Dy3FeGaS7 in P63 | r²SCAN (remark: 4f levels left out; 4f moments left out) | band gap pressure coefficient: -17.4 meV/GPa | theoretical dE_g/d ln V: 1.18 eV | theoretical rate of change of the minimum vertical gap with the natural logarithm of volume: 0.38 eV | logarithmic volume derivative of the magnetic moment: 0.16 | bulk modulus (K): 67.6 GPa
Bi2NiO6 in Pnnm | r2SCAN+U | band gap pressure coefficient: 4.5 meV/GPa | theoretical dE_g/d ln V: -0.44 eV | theoretical rate of change of the minimum vertical gap with the natural logarithm of volume: -0.41 eV | logarithmic volume derivative of the magnetic moment: -0.15 | bulk modulus (K): 97.7 GPa
C8H8Cl2CuN4O8 in C2/c | r2SCAN+rVV10 | band gap pressure coefficient: -5.0 meV/GPa | theoretical dE_g/d ln V: 0.12 eV | bulk modulus (K): 23.4 GPa
ZnNbF6 in C2/m | r²SCAN | band gap pressure coefficient: -19.2 meV/GPa | theoretical dE_g/d ln V: 0.47 eV | theoretical rate of change of the minimum vertical gap with the natural logarithm of volume: 0.36 eV | logarithmic volume derivative of the magnetic moment: 0.03 | bulk modulus (K): 24.7 GPa
CaMg5Se6 in C2/m | r²SCAN | band gap pressure coefficient: 28.9 meV/GPa | theoretical dE_g/d ln V: -1.82 eV | bulk modulus (K): 62.9 GPa
Cd3BeTe4 in P-43m | r2SCAN+rVV10 | band gap pressure coefficient: 86.7 meV/GPa | theoretical dE_g/d ln V: -4.03 eV | theoretical rate of change of the minimum vertical gap with the natural logarithm of volume: -4.03 eV | bulk modulus (K): 46.5 GPa
MgScAlS4 in Imma | r²SCAN | band gap pressure coefficient: -3.7 meV/GPa | theoretical dE_g/d ln V: 0.32 eV | theoretical rate of change of the minimum vertical gap with the natural logarithm of volume: 0.32 eV | bulk modulus (K): 85.2 GPa
AsF5 in P63/mmc | r2SCAN+rVV10 | band gap pressure coefficient: -25.2 meV/GPa | theoretical dE_g/d ln V: 0.40 eV | theoretical rate of change of the minimum vertical gap with the natural logarithm of volume: 0.40 eV | bulk modulus (K): 15.8 GPa
K3BiSe3 in P213 | r2SCAN+rVV10 | band gap pressure coefficient: -18.1 meV/GPa | theoretical dE_g/d ln V: 0.30 eV | theoretical rate of change of the minimum vertical gap with the natural logarithm of volume: 0.26 eV | bulk modulus (K): 16.7 GPa
MgCrV(PO4)2F2 in P-1 | r2SCAN+U | band gap pressure coefficient: 2.5 meV/GPa | theoretical dE_g/d ln V: -0.25 eV | theoretical rate of change of the minimum vertical gap with the natural logarithm of volume: -0.29 eV | logarithmic volume derivative of the magnetic moment: 0.06 | bulk modulus (K): 99.2 GPa
LiZn2GaSe4 in I-42m | r²SCAN | band gap pressure coefficient: 83.6 meV/GPa | theoretical dE_g/d ln V: -4.38 eV | theoretical rate of change of the minimum vertical gap with the natural logarithm of volume: -4.38 eV | bulk modulus (K): 52.4 GPa
RbBi3S5 in Pnma | r2SCAN+rVV10 | band gap pressure coefficient: 4.3 meV/GPa | theoretical dE_g/d ln V: -0.15 eV | theoretical rate of change of the minimum vertical gap with the natural logarithm of volume: 0.14 eV | bulk modulus (K): 35.2 GPa
Ca2NiSbO6 in P-1 | r2SCAN+U | band gap pressure coefficient: -4.8 meV/GPa | theoretical dE_g/d ln V: 0.72 eV | theoretical rate of change of the minimum vertical gap with the natural logarithm of volume: 0.35 eV | logarithmic volume derivative of the magnetic moment: 1.98 | bulk modulus (K): 149 GPa